Q: What does optB86b-vdW give for MgY2NiCu (space group Cmmm)?
A: The unit-cell volume is 410.2 Å³ and the number of atoms in the cell is 20.

Task: estimate the r2SCAN meta-GGA result for Sc4AuGeC (space group Cmcm).
Answer: unit cell volume (Z = 4) 537.3 Å³ and volume per atom 19.19 Å³